Simulation summary

crystal, symmetry, theory, result
Na₂Rh, "Fm3̄m, no. 225", PET-OMat-S (machine-learned potential), unit cell volume (Z = 4) 322.6 Å³
Hg2ZnSSe2, Cm, PBEsol, unit cell volume 302.9 Å³; number of atoms in the cell 12
NaYb(CO₃)F₂, "Pnma, no. 62", r2SCAN, unit cell volume 390.7 Å³; number of atoms in the cell 32
La₃B₂C₂N₂, "C2/m, no. 12", PBEsol, cell volume (18 atoms) 275.2 Å³
Ti3WN2, Imma, MACE-MPA-0 (machine-learned potential), unit cell volume (24 atoms) 294.0 Å³; volume per atom 12.25 Å³
ScNi₄In, "Cmmm, no. 65", MACE-MPA-0 (machine-learned potential), unit cell volume (12 atoms) 175.5 Å³; volume per atom 14.63 Å³
Cd₂Zn₂STe₃, "Cm, no. 8", PBE+D3, cell volume V 467.0 Å³; number of atoms in the cell 16; volume per atom 29.18 Å³
SnTeS, "P4₂mc, no. 105", r²SCAN+D3(BJ)-ATM, conventional cell volume 187.1 Å³; number of atoms in the cell 6
RbGaBr₂Cl, "P1̄, no. 2", LDA, unit cell volume 313.6 Å³; number of formula units Z 2
KHg₄Bi₃, "P4/mmm, no. 123", TM, volume of the conventional unit cell (Z = 1) 248.5 Å³; volume per atom 31.07 Å³
α-quartz germanium oxide, -, MACE-MPA-0 (machine-learned potential), unit cell volume 129.3 Å³; number of atoms in the cell 9
YCuSnSe₂S, "Cc, no. 9", r²SCAN+rVV10, unit cell volume (Z = 4) 559.7 Å³; volume per atom 23.32 Å³
K₂NiCl₆, "P6₃mc, no. 186", r²SCAN+rVV10, cell volume V (Z = 2) 423.4 Å³; volume per atom 23.52 Å³
HfCu₃, "P6₃/mmc, no. 194", PBEsol, unit cell volume 224.7 Å³; number of atoms in the cell 16
Co₄Pt, "Immm, no. 71", r2SCAN, unit cell volume (10 atoms) 118.7 Å³
hcp hafnium, "P6₃/mmc, no. 194", PBEsol, unit-cell volume (2 atoms) 43.05 Å³